DFT results

Within DFT (PBE), YMn₄Sn₈ (#139) is found to have a magnetic moment of 0.00 μB per formula unit.

Within r2SCAN meta-GGA, Sc₄PSe₃ (#65) is found to have a net moment of 0.00 μB/formula unit.

Li2Fe(SO4)2 (P-3) was studied in r2SCAN+U (remark: the magnetic order is undecided), where its total magnetic moment equals 4.00 μB/formula unit.

Within HSE12, Co₂NiIn₂ (#160) (remark: another spin order may be lower) is found to have a total magnetic moment of 4.50 μB per formula unit.

MgCoSn (P4/nmm) was studied in DFT (PBEsol), where its net magnetic moment equals 0.09 μB per formula unit.

Within TM, Ta₈VCr₃Fe₄ (#123) (remark: doubtful) is found to have a magnetic moment of 0.34 μB per formula unit.

HfTaFe₄ (#164) was studied in r2SCAN meta-GGA, where its total magnetic moment per formula unit equals 7.95 μB.

Ca₃Sn₂O₇ (#36) was studied in HSE06 hybrid DFT, where its magnetic moment equals 0.00 μB/formula unit.